Simulation summary

With DFT-r2SCAN, we obtain for Sn4AuPt3Y2 (P-4m2) a hull distance of 126 meV atom⁻¹, a cohesive energy Ec of 4.93 eV/atom, a Fermi-level density of states of 0.37 per eV per atom, an unenhanced Sommerfeld coefficient γ of 8.8 mJ/(mol K²), a ρ_calc of 10.8 g cm⁻³ and an E_form (SOC) of -0.744 eV/atom.

With DFT-r2SCAN, we obtain for NiCaPN (P4/nmm) a hull distance of 0.0 meV atom⁻¹, a cohesive energy Ec of 4.83 eV/atom, a Fermi-level density of states of 0.37 per eV per atom, an unenhanced Sommerfeld coefficient γ of 3.52 mJ/(mol K²) and a ρ_calc of 4.44 g cm⁻³.

Calculations on In3CoLa4 (P4/mmm) with DFT-r2SCAN yield a hull distance of 58 meV atom⁻¹, a cohesive energy Ec of 3.92 eV/atom, a Fermi-level density of states of 0.56 per eV per atom, an unenhanced Sommerfeld coefficient γ of 10.48 mJ/(mol K²) and a ρ_calc of 6.87 g cm⁻³.

With r2SCAN+rVV10, we obtain for NiYTe2 (P2/m) a hull distance of 133 meV atom⁻¹, a cohesive energy Ec of 4.54 eV/atom, a Fermi-level density of states of 0.42 per eV per atom, an unenhanced Sommerfeld coefficient γ of 3.96 mJ/(mol K²), a ρ_calc of 6.47 g cm⁻³ and an E_form (SOC) of -0.966 eV/atom.

Calculations on Ni2LaGe (R-3m) with DFT-r2SCAN yield a hull distance of 27 meV atom⁻¹, a cohesive energy Ec of 4.84 eV/atom, a Fermi-level density of states of 0.61 per eV per atom, an unenhanced Sommerfeld coefficient γ of 5.72 mJ/(mol K²) and a ρ_calc of 7.58 g cm⁻³.

With DFT-r2SCAN, we obtain for Pt2TbSi2 (I4/mmm) (remark: 4f levels left out) a hull distance of 74 meV atom⁻¹, a Fermi-level density of states of 0.52 per eV per atom, an unenhanced Sommerfeld coefficient γ of 6.15 mJ/(mol K²), a ρ_calc of 11.75 g cm⁻³ and an E_form (SOC) of -1.080 eV/atom.

With DFT-r2SCAN, we obtain for Pt3Sc4Ge (R-3m) a hull distance of 83 meV atom⁻¹, a cohesive energy Ec of 5.78 eV/atom, a Fermi-level density of states of 0.59 per eV per atom, an unenhanced Sommerfeld coefficient γ of 11.04 mJ/(mol K²), a ρ_calc of 9.66 g cm⁻³ and an E_form (SOC) of -1.126 eV/atom.

Calculations on AgPd9Ti2 (P4/mmm) with DFT-r2SCAN yield a hull distance of 3 meV atom⁻¹, a cohesive energy Ec of 4.57 eV/atom, a Fermi-level density of states of 0.53 per eV per atom, an unenhanced Sommerfeld coefficient γ of 14.9 mJ/(mol K²) and a ρ_calc of 10.7 g cm⁻³.

Calculations on ZnPd2Mn (Pmmm) with DFT-r2SCAN yield a hull distance of 8 meV atom⁻¹, a cohesive energy Ec of 3.79 eV/atom, a Fermi-level density of states of 0.22 per eV per atom, an unenhanced Sommerfeld coefficient γ of 2.04 mJ/(mol K²) and a ρ_calc of 9.63 g cm⁻³.

With DFT-r2SCAN, we obtain for AlCu2SrSe4 (I-42m) a hull distance of 69 meV atom⁻¹, a cohesive energy Ec of 3.87 eV/atom, a Fermi-level density of states of 0.45 per eV per atom, an unenhanced Sommerfeld coefficient γ of 8.48 mJ/(mol K²) and a ρ_calc of 5.09 g cm⁻³.

With r2SCAN+rVV10, we obtain for Nb2Ra3S7 (I4/mmm) a hull distance of 18 meV atom⁻¹, a cohesive energy Ec of 5.17 eV/atom, a Fermi-level density of states of 0.23 per eV per atom, an unenhanced Sommerfeld coefficient γ of 6.4 mJ/(mol K²), a ρ_calc of 5.91 g cm⁻³ and an E_form (SOC) of -1.828 eV/atom.

With DFT-r2SCAN, we obtain for Ni14FeP (P4/mmm) a hull distance of 71 meV atom⁻¹, a cohesive energy Ec of 4.65 eV/atom, a Fermi-level density of states of 1.13 per eV per atom, an unenhanced Sommerfeld coefficient γ of 42.6 mJ/(mol K²) and a ρ_calc of 8.93 g cm⁻³.

With DFT-r2SCAN, we obtain for SrFe4P12 (Im-3) a hull distance of 38 meV atom⁻¹, a cohesive energy Ec of 4.06 eV/atom, a Fermi-level density of states of 0.43 per eV per atom, an unenhanced Sommerfeld coefficient γ of 17.2 mJ/(mol K²) and a ρ_calc of 4.74 g cm⁻³.

Calculations on Al6Pd5Mg (Cmmm) with DFT-r2SCAN yield a hull distance of 78 meV atom⁻¹, a cohesive energy Ec of 4.38 eV/atom, a Fermi-level density of states of 0.26 per eV per atom, an unenhanced Sommerfeld coefficient γ of 7.2 mJ/(mol K²) and a ρ_calc of 6.78 g cm⁻³.

With DFT-r2SCAN, we obtain for Pt3VY2Si4 (P-4m2) a hull distance of 19 meV atom⁻¹, a cohesive energy Ec of 5.93 eV/atom, a Fermi-level density of states of 0.22 per eV per atom, an unenhanced Sommerfeld coefficient γ of 5.2 mJ/(mol K²), a ρ_calc of 8.92 g cm⁻³ and an E_form (SOC) of -1.063 eV/atom.

Calculations on AlAu8Sc2 (Immm) with DFT-r2SCAN yield a hull distance of 46 meV atom⁻¹, a cohesive energy Ec of 4.10 eV/atom, a Fermi-level density of states of 0.28 per eV per atom, an unenhanced Sommerfeld coefficient γ of 7.3 mJ/(mol K²), a ρ_calc of 14.19 g cm⁻³ and an E_form (SOC) of -0.564 eV/atom.

With DFT-r2SCAN, we obtain for Y11Pr4S22 (C2/m) a hull distance of 0.0 meV atom⁻¹, a Fermi-level density of states of 0.07 per eV per atom, an unenhanced Sommerfeld coefficient γ of 5.9 mJ/(mol K²) and a ρ_calc of 4.18 g cm⁻³.

With DFT-r2SCAN, we obtain for Ir3Mn (Cmmm) a hull distance of 10 meV atom⁻¹, a cohesive energy Ec of 6.39 eV/atom, a Fermi-level density of states of 0.89 per eV per atom, an unenhanced Sommerfeld coefficient γ of 8.36 mJ/(mol K²), a ρ_calc of 18.71 g cm⁻³ and an E_form (SOC) of -0.249 eV/atom.

Calculations on IrRu2V5 (I4/mmm) with DFT-r2SCAN yield a hull distance of 47 meV atom⁻¹, a cohesive energy Ec of 5.78 eV/atom, a Fermi-level density of states of 0.89 per eV per atom, an unenhanced Sommerfeld coefficient γ of 16.80 mJ/(mol K²), a ρ_calc of 10.06 g cm⁻³ and an E_form (SOC) of -0.402 eV/atom.

With DFT-r2SCAN, we obtain for Ni2Y2La (C2/c) a hull distance of 62 meV atom⁻¹, a cohesive energy Ec of 4.53 eV/atom, a Fermi-level density of states of 0.75 per eV per atom, an unenhanced Sommerfeld coefficient γ of 8.90 mJ/(mol K²) and a ρ_calc of 5.99 g cm⁻³.

Calculations on TiTa3Nb4 (P4/mmm) with DFT-r2SCAN yield a hull distance of 33 meV atom⁻¹, a cohesive energy Ec of 6.76 eV/atom, a Fermi-level density of states of 1.47 per eV per atom, an unenhanced Sommerfeld coefficient γ of 27.76 mJ/(mol K²), a ρ_calc of 11.12 g cm⁻³ and an E_form (SOC) of 0.026 eV/atom.

With DFT-r2SCAN, we obtain for Cu4La3SrO10 (Pm) a hull distance of 6 meV atom⁻¹, a cohesive energy Ec of 5.46 eV/atom, a Fermi-level density of states of 0.10 per eV per atom, an unenhanced Sommerfeld coefficient γ of 4.1 mJ/(mol K²) and a ρ_calc of 6.86 g cm⁻³.

With DFT-r2SCAN, we obtain for Ru5Hf4Sc (P4/mmm) a hull distance of 6 meV atom⁻¹, a cohesive energy Ec of 6.94 eV/atom, a Fermi-level density of states of 0.23 per eV per atom, an unenhanced Sommerfeld coefficient γ of 5.3 mJ/(mol K²), a ρ_calc of 12.51 g cm⁻³ and an E_form (SOC) of -0.847 eV/atom.

With DFT-r2SCAN, we obtain for Al2Ag10Sr (Fmmm) a hull distance of 17 meV atom⁻¹, a cohesive energy Ec of 3.01 eV/atom, a Fermi-level density of states of 0.27 per eV per atom, an unenhanced Sommerfeld coefficient γ of 8.5 mJ/(mol K²) and a ρ_calc of 8.29 g cm⁻³.

With DFT-r2SCAN, we obtain for Al4GaRhSc (P4/mmm) a hull distance of 0.0 meV atom⁻¹, a cohesive energy Ec of 4.49 eV/atom, a Fermi-level density of states of 0.28 per eV per atom, an unenhanced Sommerfeld coefficient γ of 4.62 mJ/(mol K²) and a ρ_calc of 4.61 g cm⁻³.

With DFT-r2SCAN, we obtain for W3Co20B6 (Fm-3m) a hull distance of 60 meV atom⁻¹, a cohesive energy Ec of 5.48 eV/atom, a Fermi-level density of states of 0.78 per eV per atom, an unenhanced Sommerfeld coefficient γ of 53.7 mJ/(mol K²), a ρ_calc of 10.49 g cm⁻³ and an E_form (SOC) of -0.111 eV/atom.

With DFT-r2SCAN, we obtain for BiSn2Ag7Mg2 (Cmmm) a hull distance of 111 meV atom⁻¹, a cohesive energy Ec of 2.67 eV/atom, a Fermi-level density of states of 0.33 per eV per atom, an unenhanced Sommerfeld coefficient γ of 9.5 mJ/(mol K²), a ρ_calc of 8.39 g cm⁻³ and an E_form (SOC) of 0.030 eV/atom.

With DFT-r2SCAN, we obtain for YRuRhP2 (I-4m2) a hull distance of 42 meV atom⁻¹, a cohesive energy Ec of 5.68 eV/atom, a Fermi-level density of states of 0.36 per eV per atom, an unenhanced Sommerfeld coefficient γ of 4.30 mJ/(mol K²) and a ρ_calc of 7.65 g cm⁻³.

With DFT-r2SCAN, we obtain for ordered NiIn0.5Al0.5 (P6_3/mmc) a hull distance of 91 meV atom⁻¹, a cohesive energy Ec of 4.18 eV/atom, a Fermi-level density of states of 0.42 per eV per atom, an unenhanced Sommerfeld coefficient γ of 1.98 mJ/(mol K²) and a ρ_calc of 7.61 g cm⁻³.

Calculations on FeTaSi (P-62m) with DFT-r2SCAN yield a hull distance of 8 meV atom⁻¹, a cohesive energy Ec of 6.28 eV/atom, a Fermi-level density of states of 0.42 per eV per atom, an unenhanced Sommerfeld coefficient γ of 2.94 mJ/(mol K²), a ρ_calc of 10.76 g cm⁻³ and an E_form (SOC) of -0.519 eV/atom.

With DFT-r2SCAN, we obtain for PtSc3C4 (Immm) a hull distance of 70 meV atom⁻¹, a cohesive energy Ec of 6.61 eV/atom, a Fermi-level density of states of 0.17 per eV per atom, an unenhanced Sommerfeld coefficient γ of 3.20 mJ/(mol K²), a ρ_calc of 6.67 g cm⁻³ and an E_form (SOC) of -0.582 eV/atom.

Calculations on CoMg3La (P2_1/m) with DFT-r2SCAN yield a hull distance of 139 meV atom⁻¹, a cohesive energy Ec of 2.74 eV/atom, a Fermi-level density of states of 0.49 per eV per atom, an unenhanced Sommerfeld coefficient γ of 5.80 mJ/(mol K²) and a ρ_calc of 4.01 g cm⁻³.